Computed values

| Compound | Space group | Method | Remark | Result |
|---|---|---|---|---|
| Cu11V6O26 | P-1 | r2SCAN | - | net magnetic moment 0.00 μB/formula unit |
| calcium monophosphide | P6̄2m, No. 189 | r2SCAN+rVV10 | - | magnetic moment 0.00 μB per formula unit |
| lithium scandium selenide (LiScSe₂) | Fd3̄m, No. 227 | r2SCAN+rVV10 | - | net moment per formula unit 0.00 μB |
| Pt7Co | Fm-3m | mBEEF | doubtful | magnetic moment 4.04 μB per formula unit |
| lithium zinc vanadium oxide (Li₂ZnV₃O₈) | R3, No. 146 | r2SCAN+U | the magnetic order is undecided | magnetic moment 3.00 μB per formula unit |
| titanium gold nitride (Ti₃AuN) | Pm3̄m, No. 221 | r2SCAN | - | net magnetic moment 1.06 μB/formula unit |
| Yb₂Sn intermetallic | P6₃/mmc, No. 194 | r2SCAN | - | net moment 0.00 μB per formula unit |
| Na₂TcPb intermetallic | Pbcm, No. 57 | r2SCAN | - | net moment 0.00 μB/formula unit |
| V5Os3B12 | P-6m2 | r2SCAN | - | net magnetic moment per formula unit 0.00 μB |
| cesium copper fluoride (CsCuF₄) | P4/mmm, No. 123 | r2SCAN | - | total spin moment 0.00 μB/formula unit |
| Nb3Au | Pm-3n | SCAN | - | magnetic moment per formula unit 0.67 μB |
| Ag2Cr3SeS5Te | P3 | r2SCAN | another spin order may be lower | magnetic moment 2.01 μB/formula unit |